{"formula": "Te₂Se", "sg": "P6₃mc", "case": "2D sheet, 4 layers", "xc": "PBEsol+D3(BJ)+SOC", "remark": "doubtful", "work function [eV]": 5.68}
{"formula": "RbHgPd2F8", "sg": "P-1", "xc": "r2SCAN meta-GGA", "mean electron mass [m_e]": 10.00}
{"formula": "Ag2InSe3", "sg": "Cc", "xc": "r2SCAN+rVV10", "states at the Fermi level per eV per atom of its element (Ag 4d)": 0.38, "states at the Fermi level per eV per atom of its element (In 5s)": 0.010, "states at the Fermi level per eV per atom of its element (In 5p)": 0.041, "states at the Fermi level per eV per atom of its element (Se 4p)": 0.74}
{"formula": "In₄GeSb₂Po", "sg": "I-42m", "xc": "r2SCAN+rVV10", "band centre from the Fermi level (filled shells, Po 6p) [eV]": -2.75}